Compound	Space group	Method	Result
trigonal MoS8TiW2	P3m1	r2SCAN+rVV10	volume of the unit cell 220.3 Å³; number of atoms in the cell 12; volume per atom 18.36 Å³
tetragonal Al8CoNiRh6	I4/mmm	HSE06	volume of the unit cell (Z = 2) 406.1 Å³
monoclinic Ge3Sc2Y3	Cm	r2SCAN	volume of the unit cell 740.5 Å³; number of atoms in the cell 32; volume per atom 23.14 Å³
orthorhombic Fe3Mn4Pd	Fmmm	PBEsol	volume of the unit cell (32 atoms) 368.4 Å³
rhombohedral B6Ba2MnO12	R-3	r2SCAN	volume of the unit cell (hexagonal axes) 740.2 Å³; number of formula units Z 3
orthorhombic CoH5LiRb	Pmmm	r2SCAN	volume of the unit cell 91.20 Å³; number of formula units Z 1
LaGaSc2O6	R3	PBE	volume of the unit cell (hexagonal axes) 369.9 Å³; number of atoms in the cell 30; volume per atom 12.33 Å³
tetragonal Na2S4SnZn	I-42m	HSEsol	volume of the unit cell 389.1 Å³; number of atoms in the cell 16
rhombohedral As6Ga4In3N	R3m	r2SCAN	volume of the unit cell (hexagonal axes) 989.1 Å³; number of atoms in the cell 42
tetragonal Cu2Mn5Te8Zn	P-4m2	r2SCAN	volume of the unit cell (16 atoms) 469.1 Å³
tetragonal MgNi8	I4/mmm	MACE-MPA-0 (machine-learned potential)	volume of the unit cell 205.8 Å³; number of formula units Z 2; volume per atom 11.43 Å³
Li5AsS4Cl2	Amm2	r2SCAN	volume of the unit cell (Z = 2) 458.6 Å³
chalcostibite CuSbS2	Pnma	PBE	volume of the unit cell 340.7 Å³; number of atoms in the cell 16; volume per atom 21.29 Å³
hexagonal NiSb	-	r2SCAN	volume of the unit cell (Z = 2) 68.49 Å³
Mg7Fe2O9	Fm-3m	r2SCAN+U	volume of the unit cell (Z = 12) 2056 Å³
hexagonal Cu4MnZn	P63mc	PBE	volume of the unit cell 158.9 Å³; number of atoms in the cell 12
rhombohedral AlBiO6Sc2	R-3	PBE	volume of the unit cell (hexagonal axes, Z = 3) 380.0 Å³; volume per atom 12.67 Å³
rocksalt ClNa	Fm-3m	PET-OMAD-S (machine-learned potential)	volume of the unit cell (8 atoms) 176.6 Å³
tetragonal FeO2	I-42d	r2SCAN+U	volume of the unit cell (12 atoms) 176.3 Å³; volume per atom 14.69 Å³
tetragonal MoPd2	I4/mmm	r2SCAN	volume of the unit cell (6 atoms) 89.59 Å³
monoclinic AsGeSc4Te2	P2/m	HSE06	volume of the unit cell 183.5 Å³; number of formula units Z 1
hexagonal O8Zn2Zr3	P63mc	r2SCAN	volume of the unit cell (Z = 2) 326.6 Å³; volume per atom 12.56 Å³
antifluorite ORb2	-	rev-vdW-DF2	volume of the unit cell 307.2 Å³; number of formula units Z 4
YBr3(ClO2)2	P-1	r2SCAN+rVV10	volume of the unit cell 202.5 Å³; number of formula units Z 1